According to r²SCAN, ZrTi2Mn9 in C2/m has a volume of the unit cell of 354.0 Å³ and a number of atoms in the cell of 24.
According to r²SCAN, hexagonal ScTiC2 in P63/mmc, no. 194 has a cell volume V (Z = 2) of 90.88 Å³ and a volume per atom of 11.36 Å³.